Simulation summary

compound & symmetry & method & first-order pressure coefficient of the electronic gap [meV/GPa] & computed dE_g/d ln V [eV] & computed derivative of the smallest direct gap with respect to ln V [eV] & d ln μ/d ln V of the magnetic moment μ & bulk modulus under hydrostatic loading [GPa] \\
\hline
tetragonal Cs₂NiO₂ & I4/mmm & r2SCAN+U+rVV10 & -21.7 & 0.62 & 0.42 & 0.08 & 28.6 \\